DFT results

r2SCAN+U+rVV10 predicts that monoclinic NiN6H18I6 (space group C2/c) has an energy above hull of 51 meV/atom, a density of 3.22 g/cm³ and a formation energy with spin-orbit coupling of -0.404 eV/atom.

r2SCAN meta-GGA gives MnAu4Zn3 (space group I4/mmm) a formation energy of -0.25 eV/atom.

r2SCAN meta-GGA gives rhombohedral Nb4GaS8(11-20) (space group R3m) an adsorption energy of whole CH4 in r2SCAN of -0.39 eV.

HSE06 hybrid DFT gives trigonal NbLi2K3F9 (space group P-3m1) a sizes of the largest moments within atomic spheres (Nb) of 0.49 μB.

r2SCAN meta-GGA predicts that hexagonal MoO3 (space group P6_3) (temp. 300 K) has a frequency below which heat is carried (50%) of 74 cm-1 and a frequency below which heat is carried (90%) of 170 cm-1.

r2SCAN + SOC predicts that holes in NaTl-type InNa (remark: The undoped crystal's own electrons and holes change the coefficient by 10 μV/K or more up to 10²¹ per cm³ at 300 K, up to 10²¹ at 600 K and up to 10²¹ at 900 K, and the second set's often at heavier doping and lower temperature too. Those values, of which some even have their sign reversed, hang on the overlap, and on giving electrons and holes the same relaxation time. r2SCAN can close a real gap. HSE06 gives these bands no gap) has a highest power factor over relaxation time (300 K) of 0.65 ×10¹⁰ W/(m K² s), a highest power factor over relaxation time (600 K) of 1.9 ×10¹⁰ W/(m K² s) and a highest power factor over relaxation time (900 K) of 2.3 ×10¹⁰ W/(m K² s).

r2SCAN+rVV10 shifted to the HSE06 gap gives monoclinic RhAg2TlCl8 (space group P2/m) a refractive index at long wavelengths of 2.42, an electronic permittivity of 5.83, a refractive index at 589 nm of 3.18, a birefringence at long wavelengths of 0.337, a birefringence at 589 nm of 1.215 and an onset of direct absorption at 1 per μm of 2.06 eV.

r2SCAN+U+rVV10 gives rhombohedral InMnNa2Cl6 (space group R3) a formation energy of -1.62 eV/atom.

DFT (PBEsol) gives rhombohedral V7Ti (space group R-3m) a formation energy of 0.04 eV/atom.

r2SCAN meta-GGA predicts that tetragonal AgSbSn2 (space group P4/mmm) (remark: doubtful: differences from other cells or methods may come from unequal k-meshes, smearings or other settings) has a lowest optical phonon at the zone centre (negative if imaginary) of -44.69 cm⁻¹.

HSE06 hybrid DFT predicts that orthorhombic Al2Li2SiO6 (space group C222) has a computed band gap of 6.41 eV.

r2SCAN+rVV10 gives amorphous Si59Al25La16 oxynitride with 27% N (remark: a learned potential made the glass) an electronic dielectric constant of 3.13 and a static dielectric constant of 9.34.

r2SCAN meta-GGA predicts that tetragonal Tc2SrF11 (space group I4/mcm) has a quadrupole coupling size (Tc) of 36.4 MHz and a highest NQR line (Tc) of 5.88 MHz.

r2SCAN+rVV10 gives triclinic C9H8BrNO2 (space group P-1) an electrons per atom (filled shells, C 2p) of 2.8, a band centre from the valence band top (filled shells, C 2p) of -4.68 eV, an electrons per atom (filled shells, H 1s) of 0.7, a band centre from the valence band top (filled shells, H 1s) of -5.31 eV, an electrons per atom (filled shells, O 2p) of 4.4 and a band centre from the valence band top (filled shells, O 2p) of -3.52 eV.

r2SCAN+rVV10 predicts that CaI2(0001) [P-3m1] grown on Ca4As2O(101) [I4/mmm] has a work of separation of 0.410 J/m², a shortest distance across of 2.87 Å and an interface dipole of 0.817 eV.

r2SCAN meta-GGA gives orthorhombic AuSr2Ba5 (space group Cmc2_1) an energy above hull of 62 meV/atom, a cohesive energy of 2.32 eV/atom, a density of 4.04 g/cm³ and a formation energy with spin-orbit coupling of -0.178 eV/atom.